DFT results

With r2SCAN+rVV10, we obtain for Hf3Sn5O16 [C2] a cell volume (48 atoms) of 572.6 Å³.
Calculations on Fe3Pb [P63/mmc] with MACE-MPA-0 (machine-learned potential) yield a cell volume of 124.4 Å³, a number of formula units Z of 2 and a volume per atom of 15.55 Å³.
Calculations on WCl2F2 [Immm, orthorhombic] with r2SCAN+rVV10 yield a cell volume (20 atoms) of 356.0 Å³.
Calculations on Hf2CSe [P63/mmc, hexagonal] with BLYP yield a cell volume (Z = 2) of 133.4 Å³.
Calculations on C6H5NO5S [P-1] with r2SCAN+rVV10 yield a cell volume of 356.4 Å³ and a number of atoms in the cell of 36.
With DFT (PBEsol), we obtain for La2RuAlO6 [P4/mmm, tetragonal] a cell volume (10 atoms) of 114.2 Å³.
Calculations on zinc-blende InN with r2SCAN+rVV10 yield a cell volume of 124.4 Å³ and a number of atoms in the cell of 8.
With PET-OMAD-S+D3(BJ) (machine-learned potential), we obtain for C6H8O4 [P1, triclinic] a cell volume of 153.1 Å³, a number of atoms in the cell of 18 and a volume per atom of 8.507 Å³.
Calculations on Sc4Si2N [I4/mmm, tetragonal] with PET-OMat-S (machine-learned potential) yield a cell volume of 254.5 Å³ and a number of formula units Z of 2.
Calculations on NbV3C4 [Pmmm] with MACE-MPA-0 (machine-learned potential) yield a cell volume (8 atoms) of 77.08 Å³.
With B3LYP, we obtain for Nb2AlC MAX phase [P63/mmc] a cell volume of 119.2 Å³ and a number of formula units Z of 2.
Calculations on AgBiF4 [P4/mmm, tetragonal] with DFT (PBEsol) yield a cell volume (6 atoms) of 89.96 Å³ and a volume per atom of 14.99 Å³.